DFT results

According to r2SCAN+rVV10, P4/mbm V3B2(100)/R-3 ZnSnF6(01-12) has a shortest distance across of 1.94 Å and an interface dipole of -2.31 eV.